Simulation summary

V2PaKO8 (P-3m1); DFT-r2SCAN; bulk modulus 30 GPa